Calculations on AlFeH6Li in R3 with r²SCAN yield a ΔE for H2 release of 0.26 eV per molecule and a weight fraction released as H2 in the first step of 4.73 %.

Calculations on FeH6Mg2 in Fm-3m with r²SCAN yield a ΔE for H2 release of 0.96 eV per molecule and a weight fraction released as H2 in the first step of 5.47 %.